| Formula | Space group | Method | Result |
|---|---|---|---|
| AlB$_{2}$N$_{3}$ | P6$_{3}$/m | rVV10 | unit-cell volume 128.4 Å³; number of atoms in the cell 12 |
| β-RuP4 | P-1 | AM05 | unit-cell volume (Z = 3) 228.6 Å³ |
| Ga$_{3}$Al$_{4}$P$_{6}$N | R3m | PET-MAD-S 1.6 (machine-learned potential) | unit-cell volume (hexagonal axes, 42 atoms) 801.7 Å³ |
| Al$_{4}$RuCo$_{4}$Ni | P4/mmm | PET-OMat-S (machine-learned potential) | unit-cell volume (10 atoms) 119.3 Å³; volume per atom 11.93 Å³ |
| ZrPtGeSi | Pmn2$_{1}$ | PET-OMat-S (machine-learned potential) | unit-cell volume (Z = 2) 139.1 Å³ |
| GaAlO$_{3}$ | Pm$\bar{3}$m | PBEsol | unit-cell volume (5 atoms) 48.00 Å³; volume per atom 9.600 Å³ |
| Ge$_{5}$C$_{2}$F$_{2}$ | P1 | r2SCAN+rVV10 | unit-cell volume (63 atoms) 1135 Å³ |
| manganese(IV) oxide | Pbcn | r2SCAN+U | unit-cell volume 109.4 Å³; number of formula units Z 4 |
| FeSeS | Pmn2$_{1}$ | MACE-MPA-0 (machine-learned potential) | unit-cell volume 88.82 Å³; number of formula units Z 2 |
| RbSr$_{3}$AsSe$_{2}$ | P4/mmm | vdW-DF-cx | unit-cell volume (Z = 1) 251.2 Å³; volume per atom 35.89 Å³ |
| SrHgSn | P6$_{3}$mc | PBE | unit-cell volume (6 atoms) 179.4 Å³ |
| Li$_{8}$TeSe$_{3}$O$_{16}$ | P2 | r2SCAN | unit-cell volume 277.8 Å³; number of atoms in the cell 28 |
| MoW$_{7}$ | P4/mmm | LDA | unit-cell volume 123.8 Å³; number of formula units Z 1 |
| ordered Sc$_{0.5}$In$_{0.5}$N | P4/mmm | r2SCAN | unit-cell volume 48.48 Å³; number of atoms in the cell 4 |
| CoNiSi$_{4}$ | P4/mmm | LDA | unit-cell volume 74.66 Å³; number of formula units Z 1 |
| AuVO$_{4}$ | P4/n | r2SCAN | unit-cell volume 189.1 Å³; number of formula units Z 2 |